Simulation summary

Calculations on monoclinic wolframite-type copper tungstate (space group P2/c) (evaluated at temperature T = 600 K) with DFT-r2SCAN yield a lattice thermal conductivity κL of an individual 100 nm crystallite along the a axis of 3.0 W/(m·K), an intragranular κ_lat along the b axis (grain size 100 nm) of 2.7 W/(m·K) and a lattice thermal conductivity κL of an individual 100 nm crystallite along the c axis of 3.0 W/(m·K).